Simulation summary

crystal  symmetry  functional  ε_1 at 633 nm  imaginary part of the dielectric function at 633 nm
HfZr2Pt2  P4/mbm  r²SCAN  -4.7  22
ZrIr3B2  P6/mmm  r²SCAN  9.4  18
KNp2Se6  Immm  r2SCAN+rVV10  6.9  2.1
MnFe3  P-6m2  r²SCAN  -1.5  19
Sc5Ru4Pd  P4/mmm  r²SCAN  2.1  11
La6In5Sb  Immm  r²SCAN  -5.3  24
Ni2CuAl  Fm-3m  r²SCAN  -6.8  14
Mg5In6Al  Immm  r²SCAN  -37  26
LaPdPtIn  P-6m2  r²SCAN  -3.8  8.3
Y5GaS5  C2/m  r²SCAN  4.2  4.7
Y2Pd3Ga4Al  P-4m2  r²SCAN  -9.0  13
Y2Fe2Al  P4/mbm  r²SCAN  -0.07  21
TiPd5Sn  P4/mmm  r²SCAN  -3.9  48
Pd3Bi2Sb2  C2/m  r²SCAN  -13  23
Sr3Pt7Si2  R-3m  r²SCAN  -7.9  12
NdZnIn  P63/mmc  r²SCAN  1.8  13